Simulation summary

DFT-r2SCAN predicts that CaMg3In2 (space group C2/m) has a real dielectric function ε1(633 nm) of -15 and an imaginary relative permittivity (2nk) at 633 nm of 28.
HISS gives a substitutional S impurity at the O site (S_O) (site 2 of 2) in a sheet of scandium oxyiodide (1-in-8 replacement) a computed largest gap near EF of 3.457 eV and a computed electronic gap between occupied and empty levels of 3.457 eV.
r2SCAN+rVV10 gives Cr7Sn (space group Pm-3) a D(E) averaged from about 0.2 eV below to about 0.2 eV above EF of 0.957 states/eV per atom.
r2SCAN + SOC gives electrons as charge carriers in barium aluminum tantalate (space group Fm-3m) a maximum PF/τ at 300 K with a Seebeck coefficient of at least 100 μV/K in magnitude of 14 ×10¹⁰ W/(m K² s).
r2SCAN+rVV10 with HSE06 band edges gives interstitial F (F_i) in PNF2 (space group Cmc2_1) a zero-phonon line (ZPL) for electron capture at q = 0 of 4.33 eV, a relaxation energy E_rel (electron capture, initial charge 0) of 1.36 eV, a mean phonon energy Eph for capture of an electron by the 0 charge state of 102 meV, a HR factor S, lower limit (e⁻ capture, charge state 0) of 13.3, a classical energy barrier to non-radiative electron capture by the defect in charge state 0 of 1.63 eV and a peak emission energy Eem for electron capture at charge 0 (if radiative) of 2.98 eV.
DFT-r2SCAN gives Eu2Mo4O15 (space group P-1) an occupation n_2p per O atom of 4.7 and an oxygen 2p band centre (filled states only, valence band top at zero) of -2.13 eV.
r2SCAN+rVV10 gives FrHg2F7 (space group Cmmm) a total DOS at the Fermi energy calculated with SOC of 0.26 per eV per atom.
r2SCAN+rVV10 gives TlScSeS (space group R3m) a thallium electric field gradient (Vzz) of -11.0 ×10²¹ V/m², a Tl quadrupolar asymmetry parameter ηQ of 0.00, a scandium electric field gradient (Vzz) of 0.26 ×10²¹ V/m², a Sc quadrupolar asymmetry parameter ηQ of 0.00, an unsigned quadrupole coupling constant (QCC) of Sc of 1.36 MHz and a highest zero-field quadrupole resonance frequency of the Sc nuclei of 0.291 MHz.